DFT results

rock-salt LaS was studied in DFT (PBE), where its density of states within about 0.2 eV of the Fermi level equals 0.488 states/eV per atom and its mean Fermi velocity equals 8.361 10⁵ m/s.
Within vdW-DF-cx, rhombohedral Sb (remark: doubtful: the k-mesh, or the interpolation on it, may be too coarse) is found to have a density of states within about 0.2 eV of the Fermi level of 0.062 states/eV per atom.
Within WC, B2 RuTi in Pm-3m is found to have a density of states within about 0.2 eV of the Fermi level of 0.255 states/eV per atom, a mean Fermi velocity of 7.346 10⁵ m/s, a Drude plasma energy (mean over directions) of 4.986 eV and a resistivity times mean free path, ρλ (mean over directions) of 14.42 10⁻¹⁶ Ω m².
TiNbSi in P3m1 was studied in r2SCAN meta-GGA, where its density of states within about 0.2 eV of the Fermi level equals 0.655 states/eV per atom, its mean Fermi velocity equals 4.100 10⁵ m/s, its shear modulus (Hill average) equals 34.53 GPa, its Young's modulus (Hill average) equals 94.99 GPa, its elastic constant C11 equals 178.0 GPa and its elastic constant C12 equals 78.23 GPa.
Within r2SCAN meta-GGA, the (010) face of intermetallic Ti2CoCu in P21/m (7.5 Å film) is found to have a density of states within about 0.2 eV of the Fermi level of 0.920 states/eV per atom.
beta-GaCo was studied in DFT (PBEsol), where its density of states within about 0.2 eV of the Fermi level equals 0.591 states/eV per atom, its mean Fermi velocity equals 2.620 10⁵ m/s, its Drude plasma energy (mean over directions) equals 4.246 eV and its resistivity times mean free path, ρλ (mean over directions) equals 13.82 10⁻¹⁶ Ω m².
Within r2SCAN meta-GGA, intermetallic CuAl3 in Pm-3m is found to have a density of states within about 0.2 eV of the Fermi level of 0.346 states/eV per atom and a mean Fermi velocity of 12.57 10⁵ m/s.
Within RPBE+SOC, NbMoAs4 (niobium molybdenum arsenide) in Cm (+2.4% uniaxial strain along [010], other dimensions held) is found to have a density of states within about 0.2 eV of the Fermi level of 0.503 states/eV per atom.
Within PBE+SOC, rock-salt ScSb in Fm-3m (at 3 GPa) is found to have a density of states within about 0.2 eV of the Fermi level of 0.184 states/eV per atom and a mean Fermi velocity of 7.053 10⁵ m/s.
LaAuGe in P63mc (+1.5% biaxial strain in the (0001) plane) was studied in DFT (PBE) (remark: doubtful), where its density of states within about 0.2 eV of the Fermi level equals 0.098 states/eV per atom.
intermetallic PtCuAl4 in I422 was studied in r2SCAN meta-GGA, where its density of states within about 0.2 eV of the Fermi level equals 0.362 states/eV per atom, its Drude plasma energy (mean over directions) equals 6.943 eV, its Drude plasma energy (in the basal plane) equals 7.197 eV, its Drude plasma energy (along c) equals 6.405 eV, its resistivity times mean free path, ρλ (mean over directions) equals 9.771 10⁻¹⁶ Ω m² and its resistivity times mean free path, ρλ (in the basal plane) equals 9.502 10⁻¹⁶ Ω m².
famatinite Cu3SbS4 in I-42m was studied in vdW-DF2, where its density of states within about 0.2 eV of the Fermi level equals 0.520 states/eV per atom.